First-principles data

CsRbPbZn2S4 [Cm] was studied in HSE06 hybrid DFT (remark: doubtful: it includes the strain energy of another functional's geometry), where its enthalpy of mixing ΔH_mix from the C2/m end members Cs2PbZn2S4 and Rb2PbZn2S4 equals 1.904 meV/atom.